Crystal; Space group; Method; V/N [Å³ per atom]
TlBa2InI6; R3; r²SCAN+rVV10; 49.9